| Formula | Space group | System | Theory | Remark | Result |
|---|---|---|---|---|---|
| IrPbRbBr6 | P-31c | - | r2SCAN+rVV10 | - | energy above hull (E_hull) 88 meV/atom; cohesive energy Ec 3.17 eV per atom; D_calc 5.08 g/cc; heat of formation with spin-orbit effects included -0.867 eV per atom |
| ZnMgLi2H6 | R3 | external pressure of 12 GPa | PBEsol+D3 | - | cell volume per atom 7.0 Å3/atom |
| ZrPbS3 | Pnma | - | r²SCAN | - | number of 6s electrons per lead atom in filled states 1.9; VBM-referenced center of mass of the occupied Pb 6s partial DOS -6.65 eV; number of 6p electrons per lead atom in filled states 1.5; number of 4d electrons per zirconium atom in filled states 2.5; number of 3p electrons per sulfur atom in filled states 4.7; VBM-referenced center of mass of the occupied S 3p partial DOS -2.13 eV |
| Ruddlesden-Popper Al2La2SrO7 | I4/mmm | calculated at 600 K | r²SCAN | - | third-order force as a percentage of the second-order force for classical thermal displacements 16; percent of heat-carrying phonon scattering due to four-phonon processes 21; coherence contribution to lattice thermal conductivity in percent 21 |
| anti-Ruddlesden-Popper Ca4P2O | - | - | r²SCAN | - | hole effective mass in the ab plane 1.3 mₑ; hole effective mass along the c axis 0.52 mₑ |
| BiZnBa2Sb | Cmc21 | hole transport | r2SCAN + SOC | The undoped crystal's own electrons and holes change the coefficient by 10 μV/K or more up to 10¹⁸ per cm³ at 300 K, up to 10¹⁹ at 600 K and up to 10¹⁹ at 900 K, and the second set's often at heavier doping and lower temperature too. Those values, of which some even have their sign reversed, hang on the gap, and on giving electrons and holes the same relaxation time. r2SCAN usually makes a gap too narrow. HSE06 gives these bands a gap of 0.25 eV | maximum power factor per unit relaxation time (PF/τ) for Seebeck magnitudes ≥ 100 μV/K at 300 K 2.7 ×10¹⁰ W/(m K² s) |
| BiTlLiCl5 | C2/c | - | r2SCAN+rVV10 | - | number of 6s electrons per thallium atom in filled states 2.0; VBM-referenced center of mass of the occupied Tl 6s partial DOS -2.64 eV; number of 6p electrons per thallium atom in filled states 0.7; number of 6s electrons per bismuth atom in filled states 2.0; VBM-referenced center of mass of the occupied Bi 6s partial DOS -8.88 eV; number of 6p electrons per bismuth atom in filled states 1.8 |
| Pt2SSe2Te | P21 | freestanding sheet, 1-layer-thick film | r2SCAN+rVV10 | - | energy of cleavage 0.38 J m-2 |
| AlGaMnO4 | Cmcm | calculated at 300 K | r2SCAN+U | - | lattice thermal conductivity along the a axis 11 W/(m·K); lattice thermal conductivity κl in the b direction 9.8 W/(m·K); κ_lat (c axis) 21 W/(m·K) |
| sillimanite (Al2SiO5) | - | O self-interstitial (O_i) | r2SCAN with HSE06 band edges | - | ε(+2/+1) − Ev 0.77 eV; Ec − ε(+2/+1) 6.31 eV; ε(+1/0) − Ev 1.64 eV; Ec − ε(+1/0) 5.43 eV; ε(0/−1) − Ev 2.88 eV; Ec − ε(0/−1) 4.19 eV |
| ThInLiBr6 | P-31c | - | r2SCAN+rVV10 | - | incompressibility 16 GPa |
| Au5Co | P4/mmm | - | PBEsol+SOC | - | DOS near EF (about ±0.2 eV) 0.731 states/eV per atom; maximum local spin moment 1.774 μ_B; largest magnitude of the atomic orbital moment μL 0.061 μ_B |
| defect chalcopyrite mercury gallium selenide | - | - | vdW-DF3-opt2 | - | cell volume per atom 25.8 Å3/atom |
| SnIr2Nb2Ge | Pm | - | r²SCAN | - | calculated minimum vertical band gap in the presence of SOC 1.01 eV |
| ZnPt2V | P4/mmm | - | r²SCAN | - | magnetic moment 0.00 μ_B/atom |
| HfYN2 | R-3m | - | r²SCAN | - | shear modulus G 164 GPa; modulus of elasticity in tension 396 GPa |
| Fe3Ba2O8 | P-1 | calculated at 300 K | r2SCAN+U | - | lattice thermal conductivity along the a axis within a single 100 nm grain 2.7 W/(m·K); b-axis lattice thermal conductivity of a single 100 nm grain 2.8 W/(m·K); c-axis lattice thermal conductivity of a single 100 nm grain 1.9 W/(m·K) |
| tungsten mononitride | Cm | - | r²SCAN | - | reflectivity for light of wavelength 450 nm 44 %; reflectivity for light of wavelength 550 nm 44 %; reflectivity for light of wavelength 633 nm 42 %; reflectivity for light of wavelength 650 nm 42 % |
| SnCu2Hf2 | Cmmm | - | r²SCAN | - | resistivity × MFP, worst axis 17.3 ×10⁻¹⁶ Ω m² |
| Hf2PtSe3Te3 | Cm | - | rVV10 | - | cell volume per atom 27.5 Å3/atom |
| NiAs-type titanium monoselenide(10-11) | P63/mmc | outermost layer half a plane of Ti, subsurface Se | r²SCAN | - | surface relaxation Δz of the outer Ti atoms (relative to the slab center, outward positive) -0.65 Å |
| Zn3ScP3 | P63/mmc | n-type carriers | r2SCAN + SOC | The undoped crystal's own electrons and holes change the coefficient by 10 μV/K or more up to 10¹⁸ per cm³ at 300 K, up to 10¹⁹ at 600 K and up to 10²⁰ at 900 K, and the second set's often at heavier doping and lower temperature too. Those values, of which some even have their sign reversed, hang on the gap, and on giving electrons and holes the same relaxation time. r2SCAN usually makes a gap too narrow | Seebeck coefficient α for a doping density of 1e+18/cm³ at 300 K -621 μV/K; Seebeck coefficient α for a doping density of 1e+19/cm³ at 300 K -449 μV/K; Seebeck coefficient α for a doping density of 1e+20/cm³ at 300 K -254 μV/K; Seebeck coefficient α for a doping density of 1e+21/cm³ at 300 K -72 μV/K |
| Rb2MgO2 | Ibam | - | HSE | - | magnetic moment 0.00 μ_B/atom |
| Fe5NiPt4 | Pmmm | - | r²SCAN | - | magnetic moment 1.80 μ_B/atom |
| Cu4In3Sn3Sb2 | R3m | - | DFT-LDA | doubtful: it includes the strain energy of another functional's geometry | formation enthalpy 0.03 eV per atom |
| ZnSiAsP(2 0 -1) | Cc | outermost layer SiAs, subsurface ZnP, from the bulk band edges | HSE | - | valence band maximum below the vacuum level 5.67 eV |
| H5BNCl | Cmc21 | - | r2SCAN+rVV10 | - | energy above hull (E_hull) 25 meV/atom; cohesive energy Ec 3.56 eV per atom; D_calc 1.39 g/cc |
| IrPt8 | I4/mmm | - | r²SCAN | metallic, and in good metals electrons carry most of the heat | K/μ 3.74; speed of sound (longitudinal) 4.15 km s⁻¹; transverse sound velocity 1.84 km s⁻¹; mean sound velocity vm 2.08 km s⁻¹; Debye temperature 250 K; minimum lattice thermal conductivity 0.71 W/(m·K) |
| In2AgAsSe2(0 0 1) | I-4m2 | outermost layer half a plane of Ag, subsurface Se | r2SCAN+rVV10 | - | half the trace of the surface stress tensor (tensile positive) 0.2 N/m |
| Ag2FeCuP2O8 | P-4 | +1.5% uniaxial strain along [001] | HSE | doubtful: it relaxed to a cell whose proportions differ from the given one's by over 8% | calculated band gap 1.46 eV |
| Ga4SbAs3 | P-43m | As on Ga's site, in the growth that favours it most | r2SCAN+rVV10 with HSE06 band edges | further charges may be stable | defect formation energy with EF halfway between the VBM and CBM 2.12 eV |
| ZnLa2Mg(1 1 0) | Fm-3m | thickness t = 13.4 Å | GGA-PBEsol | - | surface energy per unit area 0.86 J m-2 |